WMo2Se3Te3 (Cm, monoclinic), nanosheet, 2-layer stack by r2SCAN+rVV10 (remark: doubtful) => surface ionization energy 4.80 eV
Mo3Se4S2 (0001) (P3m1, trigonal), top layer Se, then Mo, Se, Se, Mo, Se and S, from the bulk band edges by r2SCAN+rVV10 => surface ionization energy 5.30 eV
CuSb2F12 (P-1), (010) surface, ending in 2 F (out of 6 F) over Sb, 4 F (out of 6 F) and Cu, from the bulk band edges by HSE => surface ionization energy 11.68 eV
CsTmSiS4 (P212121), (011) surface, ending in S (out of 3 S) over half a plane of Tm, S, Si, 2 S (out of 3 S) and Cs, from the bulk band edges by r2SCAN+rVV10 (remark: 4f levels left out) => surface ionization energy 6.04 eV
C28H28Br2Cd2N4O10 (011) (P-1, triclinic), top layer H, then H and H, from the bulk band edges by r2SCAN+rVV10 => surface ionization energy 5.75 eV
SnGeBi4Te8, substitutional Sb impurity at the Bi site (site 1 of 2) in a sheet, Sb doping level: 25% by r²SCAN => ionization energy 5.07 eV
Sr3Ga2O6 (001) (I4/mmm, tetragonal), top layer O, then Sr, from the bulk band edges by HSE => surface ionization energy 5.07 eV
half-Heusler ScAuSn (100) (F-43m, cubic), top layer half a layer of Au, then ScSn, from the bulk band edges by r²SCAN => surface ionization energy 4.08 eV
KCaBe2(BO3)2F (P-31c), (0001) surface, ending in KF over Be, from the bulk band edges by r²SCAN => surface ionization energy 4.67 eV
ZrSiO4 (I41/amd), (110) surface, ending in 2 O over ZrSi, from the bulk band edges by HSE => surface ionization energy 9.25 eV
BaNb2O6 (C2221), (001) surface, ending in Ba2O2 over 3 O, from the bulk band edges by r²SCAN => surface ionization energy 5.11 eV
lead disulfide, (010)-oriented film, film thickness ~10 Å by N12-SX => ionization energy 4.41 eV
orthorhombic LaInO3 (Pnma), (001) surface, ending in 2 O over O, from the bulk band edges by HSE => surface ionization energy 6.36 eV
SrVHTeO6 (P21/c), (100) surface, ending in SrHO over O, from the bulk band edges by r²SCAN => surface ionization energy 6.49 eV
alpha-BaZr(PO4)2 (001) (C2/m, monoclinic), top layer half a layer of Ba, then O, from the bulk band edges by HSE => surface ionization energy 5.48 eV
Rb5Au3O2 (100) (Pbam, orthorhombic), t_film = 11.0 Å by GGA-PBEsol => surface ionization energy 2.63 eV